Simulation summary

Compound & Symmetry & Theory & Result \\
\hline
triclinic C$_{16}$H$_{18}$ClNO & P$\bar{1}$ & r2SCAN+rVV10 & per-atom electron population of the occupied N(2p) states 3.1; barycentre of the filled part of the N 2p band referenced to the valence band edge E$_{v}$ -5.77 eV; per-atom electron population of the occupied Cl(3p) states 5.1; barycentre of the filled part of the Cl 3p band referenced to the valence band edge E$_{v}$ -4.08 eV \\
triclinic BaZr(IO$_{3}$)$_{6}$ & P$\bar{1}$ & DFT-r2SCAN & per-atom electron population of the occupied O(2p) states 4.9; barycentre of the filled part of the O 2p band referenced to the valence band edge E$_{v}$ -2.11 eV \\
rhombohedral Pt$_{2}$CuSn$_{4}$ & R$\bar{3}$m & DFT-r2SCAN & per-atom electron population of the occupied Sn(5p) states 2.6; Sn 5p-band center vs. E$_{F}$ (occupied states) -3.74 eV \\
tetragonal La$_{3}$MnN$_{5}$ & I4/mcm & DFT-r2SCAN & per-atom electron population of the occupied N(2p) states 3.9; N 2p-band center vs. E$_{F}$ (occupied states) -3.08 eV \\
Ta4WGeB2 & I4/mcm & DFT-r2SCAN & per-atom electron population of the occupied Ge(4p) states 3.0; Ge 4p-band center vs. E$_{F}$ (occupied states) -4.41 eV; per-atom electron population of the occupied B(2p) states 2.6; B 2p-band center vs. E$_{F}$ (occupied states) -4.23 eV \\
hexagonal NdZnTl & P6$_{3}$/mmc & DFT-r2SCAN & per-atom electron population of the occupied Nd(5d) states 2.3; Nd 5d-band center vs. E$_{F}$ (occupied states) -1.88 eV; per-atom electron population of the occupied Zn(3d) states 10; Zn 3d-band center vs. E$_{F}$ (occupied states) -7.41 eV; per-atom electron population of the occupied Tl(6s) states 1.4; Tl 6s-band center vs. E$_{F}$ (occupied states) -7.10 eV \\
tetragonal Sc$_{2}$SbTe & P4/mmm & r2SCAN+rVV10 & per-atom electron population of the occupied Te(5s) states 1.7; Te 5s-band center vs. E$_{F}$ (occupied states) -12.89 eV; per-atom electron population of the occupied Te(5p) states 4.6; Te 5p-band center vs. E$_{F}$ (occupied states) -4.55 eV \\
tetragonal SrAc$_{2}$Se$_{4}$ & I$\bar{4}$2d & r2SCAN+rVV10 & per-atom electron population of the occupied Ac(6d) states 1.9; per-atom electron population of the occupied Ac(5f) states 0.5; barycentre of the filled part of the Ac 5f band referenced to the valence band edge E$_{v}$ -2.59 eV; per-atom electron population of the occupied Se(4p) states 4.8; barycentre of the filled part of the Se 4p band referenced to the valence band edge E$_{v}$ -1.67 eV \\
triclinic MnHBr$_{4}$ & P$\bar{1}$ & r2SCAN+U+rVV10 & per-atom electron population of the occupied Mn(3d) states 5.2; barycentre of the filled part of the Mn 3d band referenced to the valence band edge E$_{v}$ -3.79 eV; per-atom electron population of the occupied H(1s) states 0.6; barycentre of the filled part of the H 1s band referenced to the valence band edge E$_{v}$ -5.15 eV; per-atom electron population of the occupied Br(4p) states 5.4; barycentre of the filled part of the Br 4p band referenced to the valence band edge E$_{v}$ -1.89 eV \\
trigonal YBiIrO$_{6}$ & P$\bar{3}$1c & DFT-r2SCAN & per-atom electron population of the occupied Ir(5d) states 6.1; barycentre of the filled part of the Ir 5d band referenced to the valence band edge E$_{v}$ -5.17 eV; per-atom electron population of the occupied O(2p) states 4.9; barycentre of the filled part of the O 2p band referenced to the valence band edge E$_{v}$ -3.24 eV \\
cubic BiCu$_{3}$Cr$_{4}$O$_{12}$ & Im$\bar{3}$ & r2SCAN+U & per-atom electron population of the occupied Cr(3d) states 4.0; Cr 3d-band center vs. E$_{F}$ (occupied states) -3.16 eV; per-atom electron population of the occupied O(2p) states 5.0; O 2p-band center vs. E$_{F}$ (occupied states) -3.67 eV \\
tetragonal Ir$_{3}$PtGa$_{4}$ & P4/mmm & DFT-r2SCAN & per-atom electron population of the occupied Ga(4p) states 2.1; Ga 4p-band center vs. E$_{F}$ (occupied states) -5.31 eV \\
orthorhombic SrZnOTe & Pnma & DFT-r2SCAN & per-atom electron population of the occupied Zn(3d) states 9.9; barycentre of the filled part of the Zn 3d band referenced to the valence band edge E$_{v}$ -6.14 eV; per-atom electron population of the occupied O(2p) states 5.4; barycentre of the filled part of the O 2p band referenced to the valence band edge E$_{v}$ -2.75 eV; per-atom electron population of the occupied Te(5s) states 1.9; barycentre of the filled part of the Te 5s band referenced to the valence band edge E$_{v}$ -10.33 eV \\
monoclinic C$_{20}$H$_{10}$F$_{8}$N$_{2}$ & P2$_{1}$ & r2SCAN+rVV10 & per-atom electron population of the occupied F(2p) states 5.0; barycentre of the filled part of the F 2p band referenced to the valence band edge E$_{v}$ -7.57 eV \\
KNbOCl4 & C2 & r2SCAN+rVV10 & per-atom electron population of the occupied Cl(3p) states 5.4; barycentre of the filled part of the Cl 3p band referenced to the valence band edge E$_{v}$ -1.25 eV \\
hexagonal NiGaAm$_{3}$S$_{7}$ & P6$_{3}$ & DFT-r2SCAN & per-atom electron population of the occupied Am(5f) states 6.4; barycentre of the filled part of the Am 5f band referenced to the valence band edge E$_{v}$ -0.83 eV; per-atom electron population of the occupied S(3p) states 4.6; barycentre of the filled part of the S 3p band referenced to the valence band edge E$_{v}$ -2.79 eV \\